DFT results

r2SCAN with HSE06 band edges gives amorphous ZrO$_{2}$ covered by crystalline Mo$_{3}$Nb, with 7 interfacial O atoms per nm² (remark: a learned potential made the glass; doubtful) a p-SBH of 3.676 eV.

r2SCAN with HSE06 band edges predicts that amorphous ZrO$_{2}$ covered by crystalline Nb$_{3}$TiN$_{4}$, with 7 interfacial O atoms per nm² (remark: a learned potential made the glass; doubtful) has a p-SBH of 2.764 eV.

r2SCAN with HSE06 band edges gives crystalline Cr3Be on amorphous Al2O3 (remark: a learned potential made the glass; doubtful) a p-SBH of 3.998 eV.

r2SCAN+rVV10 with HSE06 band edges gives YAg(110) (Pm-3m) deposited on Bi$_{2}$Sn$_{2}$O$_{7}$(110) (Fd-3m) (remark: this method failed a lab check: a barrier's change between two metals on one substrate) a p-SBH of 2.83 eV.

r2SCAN with HSE06 band edges predicts that Mg3Sn on amorphous HfSiO4 (remark: a learned potential made the glass; doubtful) has a p-SBH of 5.15 eV.

r2SCAN with HSE06 band edges predicts that amorphous HfSiO$_{4}$ covered by Mg$_{3}$Ti (remark: a learned potential made the glass; doubtful) has a p-SBH of 5.047 eV.

r2SCAN with HSE06 band edges gives amorphous ZrO$_{2}$ covered by crystalline Be, with 7 interfacial O atoms per nm² (remark: a learned potential made the glass; doubtful) a p-SBH of 4.355 eV.

r2SCAN with HSE06 band edges predicts that amorphous Al$_{2}$O$_{3}$ covered by CdPt (remark: a learned potential made the glass; doubtful) has a p-SBH of 3.94 eV.

r2SCAN with HSE06 band edges predicts that amorphous Al$_{2}$O$_{3}$ covered by largely disordered V$_{3}$Lu, with 7 interfacial O atoms per nm² (remark: a learned potential made the glass; doubtful) has a p-SBH of 5.246 eV.

r2SCAN with HSE06 band edges gives amorphous SiO$_{2}$ covered by BeIr (remark: a learned potential made the glass; doubtful) a p-SBH of 4.92 eV.

r2SCAN with HSE06 band edges gives amorphous HfO$_{2}$ covered by crystalline HfC, with 4.5 interfacial O atoms per nm² (remark: a learned potential made the glass; doubtful) a p-SBH of 4.432 eV.

r2SCAN with HSE06 band edges predicts that amorphous HfO$_{2}$ covered by CoTc (remark: a learned potential made the glass; doubtful) has a p-SBH of 3.66 eV.

r2SCAN with HSE06 band edges predicts that crystalline Pt on amorphous ZrO2 (remark: a learned potential made the glass; doubtful) has a p-SBH of 2.603 eV.

r2SCAN with hybrid band edges predicts that amorphous Al0.8La0.2O1.09N0.27 on GaN (remark: a learned potential made the glass) has a valence band offset (barrier for holes) of 0.122 eV.

r2SCAN with HSE06 band edges gives amorphous HfSiO$_{4}$ covered by crystalline Zr$_{3}$Lu, with 4.5 interfacial O atoms per nm² (remark: a learned potential made the glass; doubtful) a p-SBH of 5.001 eV.

r2SCAN with HSE06 band edges gives amorphous ZrO$_{2}$ covered by crystalline Pd$_{3}$Zr, with 2 interfacial O atoms per nm² (remark: a learned potential made the glass; doubtful) a p-SBH of 3.563 eV.

r2SCAN+rVV10 with HSE06 band edges gives Cr$_{3}$C$_{2}$(100) (Pnma) deposited on Pb$_{2}$ZrTiO$_{6}$(110) (I4mm) [perovskite (100)] (remark: this method failed a lab check: a barrier's change between two metals on one substrate) a p-SBH of 2.84 eV.

r2SCAN with HSE06 band edges gives amorphous ZrO$_{2}$ covered by CaHf (remark: a learned potential made the glass; doubtful) a p-SBH of 4.38 eV.

r2SCAN with HSE06 band edges gives amorphous HfSiO$_{4}$ covered by Au$_{3}$Pt (remark: a learned potential made the glass; doubtful) a p-SBH of 3.57 eV.

r2SCAN with hybrid band edges gives amorphous Al1O1.29N0.14 on GaN (remark: a learned potential made the glass) a valence band offset (barrier for holes) of 1.02 eV.

r2SCAN with hybrid band edges predicts that a GaN channel with an amorphous Hf$_{0.6}$B$_{0.4}$O$_{1.8}$ dielectric (remark: a learned potential made the glass) has a valence band offset (barrier for holes) of 1.244 eV.

r2SCAN with HSE06 band edges predicts that amorphous ZrO$_{2}$ covered by crystalline HfWN$_{2}$, with 2 interfacial O atoms per nm² (remark: a learned potential made the glass; doubtful) has a p-SBH of 4.089 eV.

r2SCAN with hybrid band edges predicts that amorphous Dy0.7Hf0.3O1.2N0.3 on GaN (remark: a learned potential made the glass; 4f levels left out) has a valence band offset (barrier for holes) of -0.108 eV.

r2SCAN with HSE06 band edges predicts that amorphous HfSiO$_{4}$ covered by crystalline Ir$_{3}$Pt, with 4.5 interfacial O atoms per nm² (remark: a learned potential made the glass; doubtful) has a p-SBH of 2.722 eV.